First-principles data

MgCd2Se2S (space group Cmc21), interstitial H, in the growth that favours it most | r²SCAN+rVV10 with HSE06 band edges | formation energy at the VBM for charge state +1: 0.28 eV | formation energy at the VBM for charge state -1: 4.05 eV
Na4 O4 Pb1 (space group P-1, triclinic), Al incorporated on the Pb sublattice, growth conditions giving the lowest defect formation energy | r²SCAN with HSE06 band edges | formation energy at the VBM for charge state -1: 2.79 eV
N2 Si1 Sr1 (space group P21/c, monoclinic), Sr self-interstitial, growth conditions giving the lowest defect formation energy | r²SCAN with HSE06 band edges (remark: further charges may be stable) | formation energy at the VBM for charge state +2: 0.77 eV | formation energy at the VBM for charge state +1: 3.84 eV | formation energy at the VBM for charge state 0: 7.49 eV
Bi2 Ge1 S4 (space group R-3m, rhombohedral), S vacancy, Wyckoff position 6c at (0, 0, 0.13), growth conditions giving the defect its lowest formation energy | r²SCAN+rVV10 with HSE06 band edges (remark: further charges may be stable; By its imaginary polar vibration the perfect crystal would distort at 0 K, and these numbers are for the undistorted form) | formation energy at the VBM for charge state +2: -1.05 eV | formation energy at the VBM for charge state 0: 1.09 eV
Ba4AgAuO6 (space group Cmcm), Pm on Ag's site, in the growth that favours it most | r²SCAN with HSE06 band edges | formation energy at the VBM for charge state +2: -0.06 eV | formation energy at the VBM for charge state 0: 3.85 eV
Al1 Ba2 Se5 Y1 (space group P-1, triclinic), La incorporated on the Ba sublattice, 2i site at (0.13, 0.48, 0.29), under the growth conditions most favorable for the defect | r²SCAN+rVV10 with HSE06 band edges | formation energy at the VBM for charge state +1: -1.68 eV | formation energy at the VBM for charge state 0: 0.81 eV
N2 S3 Y4 (space group Pnnm, orthorhombic), Mg incorporated on the Y sublattice, Wyckoff position 4g (0.21, 0.44, 0), chemical potential limit giving the lowest defect formation energy | r²SCAN with HSE06 band edges (remark: further charges may be stable) | formation energy at the VBM for charge state +2: 0.07 eV | formation energy at the VBM for charge state +1: 1.04 eV | formation energy at the VBM for charge state 0: 2.22 eV | formation energy at the VBM for charge state -1: 2.97 eV
Ga1 Pt2 Sb1 Zr2 (space group I-42d, tetragonal), C incorporated on the Sb sublattice, growth conditions giving the lowest defect formation energy | r²SCAN with HSE06 band edges | formation energy at the VBM for charge state 0: 5.71 eV | formation energy at the VBM for charge state -1: 5.75 eV
Cd4SeS3 (space group R3m), Li on Cd's site, site 3a at 0 0 0.75, in the growth that favours it most | r²SCAN+rVV10 with HSE06 band edges | formation energy at the VBM for charge state +1: 1.33 eV | formation energy at the VBM for charge state 0: 1.06 eV | formation energy at the VBM for charge state -1: 1.20 eV
Ruddlesden-Popper SrLa2Al2O7, Mg incorporated on the La sublattice, growth conditions giving the lowest defect formation energy | r²SCAN with HSE06 band edges (remark: further charges may be stable) | formation energy at the VBM for charge state +1: 2.99 eV | formation energy at the VBM for charge state 0: 2.75 eV | formation energy at the VBM for charge state -1: 3.52 eV
Sr2ZnP2 (space group Ibam), interstitial P, in the growth that favours it most | r²SCAN+rVV10 with HSE06 band edges | formation energy at the VBM for charge state +3: 1.83 eV | formation energy at the VBM for charge state +2: 1.36 eV | formation energy at the VBM for charge state +1: 1.13 eV | formation energy at the VBM for charge state 0: 1.91 eV | formation energy at the VBM for charge state -1: 2.47 eV
Ca4 P8 Sr1 (space group C2/m, monoclinic), Si incorporated on the P sublattice, 4i site at (0.45, 0, 0.34), under the growth conditions most favorable for the defect | r²SCAN with HSE06 band edges (remark: further charges may be stable) | formation energy at the VBM for charge state +1: 0.71 eV | formation energy at the VBM for charge state -1: 0.94 eV
Mg1 O3 Se1 (space group Pnma, orthorhombic), Li incorporated on the Mg sublattice, growth conditions giving the lowest defect formation energy | r²SCAN with HSE06 band edges (remark: further charges may be stable) | formation energy at the VBM for charge state 0: 1.58 eV | formation energy at the VBM for charge state -1: 2.60 eV
H4 K2 Mg1 (space group I4/mmm, tetragonal), K-on-Mg antisite, in equilibrium with the host's decomposition products | r²SCAN with HSE06 band edges (remark: further charges may be stable) | formation energy at the VBM for charge state +1: 1.02 eV | formation energy at the VBM for charge state -1: 4.70 eV
FePS (space group P21/c), F on S's site, in the growth that favours it most | r²SCAN with HSE06 band edges | formation energy at the VBM for charge state +1: 1.81 eV | formation energy at the VBM for charge state 0: 2.36 eV | formation energy at the VBM for charge state -1: 3.70 eV
GaAl3P4 (space group P-43m), Si on Ga's site, in the growth that favours it most | r²SCAN with HSE06 band edges | formation energy at the VBM for charge state +1: -1.20 eV | formation energy at the VBM for charge state 0: 0.96 eV | formation energy at the VBM for charge state -1: 3.83 eV
CsErCdTe3 (space group Cmcm), Dy on Cd's site, in the growth that favours it most | r²SCAN+rVV10 with HSE06 band edges (remark: further charges may be stable) | formation energy at the VBM for charge state +1: 0.15 eV | formation energy at the VBM for charge state -1: 4.12 eV
Cd2 S3 Zn1 (space group Imm2, orthorhombic), S self-interstitial, growth conditions giving the lowest defect formation energy | r²SCAN with HSE06 band edges | formation energy at the VBM for charge state +2: 0.88 eV | formation energy at the VBM for charge state +1: 1.07 eV | formation energy at the VBM for charge state 0: 1.55 eV | formation energy at the VBM for charge state -1: 4.53 eV | formation energy at the VBM for charge state -2: 7.23 eV
O3 Sr1 Ti1 (space group Imma, orthorhombic), N incorporated on the O sublattice, Wyckoff position 8g (0.25, 0.51, 0.25), chemical potential limit giving the lowest defect formation energy | r²SCAN with HSE06 band edges (remark: further charges may be stable; By its imaginary polar vibration the perfect crystal would distort at 0 K, and these numbers are for the undistorted form) | formation energy at the VBM for charge state +3: -2.07 eV | formation energy at the VBM for charge state +2: -0.96 eV | formation energy at the VBM for charge state +1: 0.83 eV | formation energy at the VBM for charge state 0: 2.15 eV | formation energy at the VBM for charge state -1: 3.54 eV
Cu2HfTe2Se (space group C2/m), Se vacancy, in the growth that favours it most | r²SCAN with HSE06 band edges (remark: further charges may be stable) | formation energy at the VBM for charge state +2: 2.93 eV | formation energy at the VBM for charge state +1: 3.15 eV | formation energy at the VBM for charge state 0: 2.89 eV | formation energy at the VBM for charge state -1: 3.94 eV | formation energy at the VBM for charge state -2: 5.56 eV
ordered Mg0.5Zn0.5Te (space group P-4m2, tetragonal), Tb incorporated on the Zn sublattice, growth conditions giving the lowest defect formation energy | r²SCAN+rVV10 with HSE06 band edges (remark: further charges may be stable) | formation energy at the VBM for charge state +1: -0.11 eV | formation energy at the VBM for charge state 0: 2.21 eV | formation energy at the VBM for charge state -1: 5.08 eV
beta-PbO, La incorporated on the Pb sublattice, growth conditions giving the lowest defect formation energy | r²SCAN+rVV10 with HSE06 band edges | formation energy at the VBM for charge state +1: -0.79 eV | formation energy at the VBM for charge state 0: 2.16 eV | formation energy at the VBM for charge state -1: 5.41 eV
C7H7LiO4 (space group P21/c, monoclinic), Cl incorporated on the O sublattice, Wyckoff position 4e at (0.07, 0.14, 0.79), chemical potentials fixed by the host's decomposition products | r²SCAN+rVV10 with HSE06 band edges (remark: further charges may be stable) | formation energy at the VBM for charge state 0: 3.29 eV
As1 Cu4 K1 S4 (space group P21, monoclinic), Cu vacancy, Wyckoff position 2a at (0.13, 0.49, 0.39), chemical potentials most favourable to the defect | r²SCAN with HSE06 band edges | formation energy at the VBM for charge state 0: 1.02 eV | formation energy at the VBM for charge state -1: 1.15 eV